Calculated properties

We ran PBEsol on orthorhombic CuCo2O2S2 (space group Imma, no. 74) and found that its unit cell volume is 322.4 Å³ and its number of atoms in the cell is 28. We ran MACE-MPA-0+D3(BJ) (machine-learned potential) on trigonal Mg2In2S3Te2 (space group P-3m1, no. 164) and found that its unit cell volume (9 atoms) is 232.6 Å³. We ran PBEsol+D3(BJ) on monoclinic K4H2O2BrCl (space group Pm, no. 6) and found that its unit cell volume is 202.1 Å³ and its number of formula units Z is 1. We ran r2SCAN+rVV10 on orthorhombic ZnBe2S3 (space group Cmc21, no. 36) and found that its unit cell volume is 380.4 Å³, its number of atoms in the cell is 24 and its volume per atom is 15.85 Å³. We ran HSE06 on In3O4 (space group Fd-3m) and found that its unit cell volume is 791.3 Å³, its number of atoms in the cell is 56 and its volume per atom is 14.13 Å³. We ran HSE06 on rhombohedral InMoF6 (space group R-3, no. 148) and found that its unit cell volume (hexagonal axes, Z = 3) is 377.8 Å³. When Au4Zn5 (space group I4/mmm) is calculated with PET-OMat-S (machine-learned potential), the unit cell volume (18 atoms) is 291.6 Å³ and the volume per atom is 16.20 Å³. When tetragonal VMnZn (space group I4mm, no. 107) is calculated with optB88-vdW, the unit cell volume is 76.29 Å³ and the number of atoms in the cell is 6. We ran r2SCAN+rVV10 on monoclinic Zr2NiSn (space group P21/m, no. 11) and found that its unit cell volume is 158.8 Å³ and its number of formula units Z is 2. We ran r²SCAN on orthorhombic Mn5Ir (space group Cmmm, no. 65) and found that its unit cell volume (12 atoms) is 168.6 Å³. We ran r2SCAN+D3(BJ) on monoclinic C6H4ClNO (space group P21, no. 4) and found that its unit cell volume (Z = 2) is 299.3 Å³. When Ag4GeCS6 (space group Cm) is calculated with PET-MAD-S 1.6 (machine-learned potential), the unit cell volume (Z = 2) is 542.9 Å³.